[DFT-LDA] monoclinic Ba₂NBr in C2/m: cell volume V = 219.8 Å³, number of atoms in the cell = 8
[r²SCAN+rVV10] trigonal CdIBr in P3̄m1: volume of the unit cell = 193.5 Å³, number of formula units Z = 2, volume per atom = 32.25 Å³
[DFT (PBEsol)] MgCdAl4O8 in F-43m: unit cell volume = 563.8 Å³, number of formula units Z = 4
[DFT (PBEsol)] triclinic ZnCdO₂ in P1: cell volume V = 111.2 Å³, number of formula units Z = 2
[PET-OMAD-S (machine-learned potential)] AlB2-type CaGa2 in P6/mmm: volume of the conventional unit cell (Z = 1) = 64.26 Å³
[r2SCAN meta-GGA] Ca7MgSi4 in P-43m: unit cell volume (12 atoms) = 353.6 Å³, volume per atom = 29.47 Å³
[r2SCAN meta-GGA] Ni2TaAl in Fm-3m: cell volume V (16 atoms) = 209.1 Å³
[r2SCAN meta-GGA] BaSr11Fe8O24 in C2/m: unit cell volume (88 atoms) = 1223 Å³
[DFT (PBEsol)] cubic Sn₂CaBaO₆ in Fm3̄m: unit cell volume = 544.1 Å³, number of formula units Z = 4, volume per atom = 13.60 Å³
[r2SCAN meta-GGA] triclinic AlLiNa₄KAs₃ in P1̄: unit cell volume (20 atoms) = 470.4 Å³
[r²SCAN+rVV10] CsBaSr2 in Fm-3m: volume of the unit cell (16 atoms) = 1076 Å³, volume per atom = 67.27 Å³
[MACE-MPA-0 (machine-learned potential)] cubic Ga₄Sb₃As in P4̄3m: volume of the conventional unit cell = 226.3 Å³, number of formula units Z = 1, volume per atom = 28.29 Å³